crystal & space group & theory & calculated E$_{g}$ [eV] \\
\hline
RbTlFe$_{2}$I$_{8}$ & C2/m, #12 & r2SCAN+U+rVV10 & 1.46 \\
Y$_{3}$ThN$_{4}$ & Cmmm, #65 & r2SCAN & 0.00 \\
Ga$_{5}$NP$_{4}$ & I$\bar{4}$, #82 & HSE06 & 2.35 \\
BaBeO2 & Fmmm & r2SCAN & 3.52 \\